Calculated properties

## tetragonal AgIn<sub>5</sub>S<sub>4</sub>Se<sub>4</sub> (space group P-42m, no. 111)
r2SCAN with spin–orbit coupling results
remark: The undoped crystal's own electrons and holes change the coefficient by 10 μV/K or more up to 10¹⁸ per cm³ at 600 K and up to 10¹⁹ at 900 K, and the second set's often at heavier doping and lower temperature too. Those values, of which some even have their sign reversed, hang on the gap, and on giving electrons and holes the same relaxation time. r2SCAN usually makes a gap too narrow. HSE06 gives these bands a gap of 1.21 eV
S (undoped, 600 K): -369 uV/K
S (undoped, 900 K): -239 uV/K

## trigonal As<sub>2</sub>Bi<sub>4</sub>S<sub>3</sub> (space group P-3m1, no. 164)
r2SCAN with spin–orbit coupling results
remark: The undoped crystal's own electrons and holes change the coefficient by 10 μV/K or more up to 10¹⁹ per cm³ at 300 K, up to 10²⁰ at 600 K and up to 10²⁰ at 900 K, and the second set's often at heavier doping and lower temperature too. Those values hang on the gap, and on giving electrons and holes the same relaxation time. r2SCAN usually makes a gap too narrow. HSE06 gives these bands a gap of 0.10 eV
S (undoped, 300 K): 49 uV/K

## monoclinic Bi<sub>2</sub>MgPtO<sub>6</sub> (bismuth magnesium platinum oxide) (space group P2<sub>1</sub>/c, no. 14)
r2SCAN with spin–orbit coupling results
intrinsic Seebeck coefficient along the direction of highest electrical conductivity at 900 K: -569 uV/K
Seebeck coefficient S of the undoped material at 900 K along the axis of second-highest conductivity: -796 uV/K
intrinsic thermopower along the third most conductive direction at 900 K: -723 uV/K

## Bi3ScO7 (space group C2221)
r2SCAN with spin–orbit coupling results
remark: The undoped crystal's own electrons and holes change the coefficient by 10 μV/K or more up to 10²⁰ per cm³ at 300 K, up to 10²¹ at 600 K and up to 10²¹ at 900 K, and the second set's often at heavier doping and lower temperature too. Those values, of which some even have their sign reversed, hang on the overlap, and on giving electrons and holes the same relaxation time. r2SCAN can close a real gap. HSE06 gives these bands a gap of 0.12 eV
S (undoped, 300 K): -70 uV/K
S (undoped, 600 K): -40 uV/K
S (undoped, 900 K): -18 uV/K

## tetragonal AGS
r2SCAN with spin–orbit coupling results
S (undoped, 900 K): -689 uV/K

## trigonal MoS<sub>3</sub>SeW (space group P3m1, no. 156)
r2SCAN with spin–orbit coupling results
remark: The undoped crystal's own electrons and holes change the coefficient by 10 μV/K or more up to 10¹⁹ per cm³ at 900 K, and the second set's often at heavier doping and lower temperature too. Those values hang on the gap, and on giving electrons and holes the same relaxation time. r2SCAN usually makes a gap too narrow. HSE06 gives these bands a gap of 1.08 eV
thermoelectric power of the undoped crystal parallel to the a axis at 600 K: -129 uV/K
thermoelectric power of the undoped crystal parallel to the a axis at 900 K: -83 uV/K

## monoclinic HgCd<sub>2</sub>S<sub>3</sub> (mercury cadmium sulfide) (space group Cc, no. 9)
r2SCAN with spin–orbit coupling results
remark: The undoped crystal's own electrons and holes change the coefficient by 10 μV/K or more up to 10¹⁸ per cm³ at 900 K, and the second set's often at heavier doping and lower temperature too. Those values hang on the gap, and on giving electrons and holes the same relaxation time. r2SCAN usually makes a gap too narrow. HSE06 gives these bands a gap of 1.51 eV
S (undoped, 600 K): -534 uV/K
S (undoped, 900 K): -336 uV/K

## Au2B2SeS3 (space group C2)
r2SCAN with spin–orbit coupling results
S (undoped, 900 K): -430 uV/K